DFT results

Crystal; Space group; Method; Result
wurtz-stannite Cu2FeSiS4; -; r2SCAN; "minimum silicon–sulfur bond distance d_min 2.14 Å; minimum copper–sulfur bond distance d_min 2.28 Å; minimum iron–sulfur bond distance d_min 2.30 Å"
monoclinic Pd3Te4; C2/m; r2SCAN; minimum palladium–tellurium bond distance d_min 2.71 Å
La3Pt2Si2N3; I4/mmm; r2SCAN; "minimum silicon–nitrogen bond distance d_min 1.72 Å; minimum platinum–silicon bond distance d_min 2.42 Å; minimum lanthanum–nitrogen bond distance d_min 2.45 Å"
tetragonal La2Pt3Al4Sn; P-4m2; r2SCAN; "minimum platinum–aluminum bond distance d_min 2.45 Å; minimum aluminum–tin bond distance d_min 2.69 Å; minimum lanthanum–aluminum bond distance d_min 3.31 Å"